* Ba8Hf3Ta4O24 in P-3m1, no. 164: DFT-r2SCAN cell volume V (Z = 1) 563.5 Å³
* GdPd3 in Pm-3m: r2SCAN+rVV10 cell volume V 68.56 Å³, number of atoms in the cell 4, volume per atom 17.14 Å³
* C16H14MnN3O4 in P-1: r2SCAN+rVV10 cell volume V 747.1 Å³, number of formula units Z 2, volume per atom 9.830 Å³
* LaAg in Pnma, no. 62: DFT-r2SCAN cell volume V (Z = 4) 229.4 Å³
* Cu2CdGeS2Te2 in Ama2, no. 40: DFT-PBEsol cell volume V 750.6 Å³, number of atoms in the cell 32
* Pd4Ag2ZnCd in P4/mmm, no. 123: DFT-PBEsol cell volume V (8 atoms) 122.9 Å³
* YHBrI in P-3m1: HSE06+D3(BJ) cell volume V 183.4 Å³, number of formula units Z 2
* WFe5Al2 in R-3m, no. 166: revTPSS cell volume V (hexagonal axes) 277.9 Å³, number of atoms in the cell 24
* LiLuO2 in P21/c, no. 14: DFT-HSE06 cell volume V 167.5 Å³, number of formula units Z 4
* MgAg2TiS4 in I-4, no. 82: DFT-r2SCAN cell volume V 362.2 Å³, number of formula units Z 2
* AgCuCdSiTe4 in I-4, no. 82: r2SCAN+rVV10 cell volume V (Z = 2) 467.4 Å³
* AgMo3Se3 in Imma, no. 74: r2SCAN+rVV10 cell volume V 563.9 Å³, number of formula units Z 4, volume per atom 20.14 Å³
* antifluorite Li2Se: r2SCAN+D3 cell volume V 207.6 Å³, number of formula units Z 4
* Li2BaAg2 in P4/nmm, no. 129: r2SCAN+rVV10 cell volume V 273.5 Å³, number of formula units Z 2
* RbAuC2 in P42/mmc: DFT-r2SCAN cell volume V 213.8 Å³, number of atoms in the cell 8, volume per atom 26.73 Å³
* CaCuSi2 in Cmcm, no. 63: DFT-HSE06 cell volume V (16 atoms) 296.6 Å³
* ZrTiC in R3m, no. 160: DFT-PBEsol cell volume V (hexagonal axes, Z = 3) 132.6 Å³, volume per atom 14.73 Å³
* Sr in Im-3m: DFT-r2SCAN cell volume V 111.1 Å³, number of atoms in the cell 2
* AlIn3N4 in Pm-3m, no. 221: DFT-PBEsol cell volume V 93.17 Å³, number of formula units Z 1
* BaSrBi in I4/mmm, no. 139: r2SCAN+rVV10 cell volume V 503.8 Å³, number of formula units Z 4, volume per atom 41.98 Å³
* CsLi2Sb in Pmmn, no. 59: r2SCAN+rVV10 cell volume V (Z = 2) 250.6 Å³
* AgCu2TaSe4 in P-42m, no. 111: DFT-r2SCAN cell volume V 199.7 Å³, number of atoms in the cell 8
* ScGa2 in Imma: DFT-r2SCAN cell volume V (12 atoms) 212.2 Å³
* RuSnSi2As5 in Pca21, no. 29: r2SCAN+rVV10 cell volume V 1472 Å³, number of atoms in the cell 72, volume per atom 20.44 Å³
* Zr2SSe2Te in Pm, no. 6: BEEF-vdW cell volume V 171.2 Å³, number of atoms in the cell 6
* AgAlSnTe4 in I-4, no. 82: DFT-PBEsol cell volume V (Z = 2) 449.6 Å³, volume per atom 32.12 Å³
* Cs3Li2GeAs3 in C2/m, no. 12: rev-vdW-DF2 cell volume V 1053 Å³, number of formula units Z 4, volume per atom 29.26 Å³
* Ni3Sn4 in C2/m: GAM cell volume V (14 atoms) 256.5 Å³
* Bi3As5Te6 in Pm, no. 6: DFT-PBEsol cell volume V (Z = 1) 395.2 Å³
* K2ZnF4 in I4/mmm: DFT-PBEsol cell volume V 214.9 Å³, number of formula units Z 2
* Na3SbS2Se2 in Fmm2, no. 42: r2SCAN+rVV10 cell volume V (Z = 4) 778.4 Å³
* CsSnCl3 in R3c, no. 161: r2SCAN+rVV10 cell volume V (hexagonal axes) 1008 Å³, number of atoms in the cell 30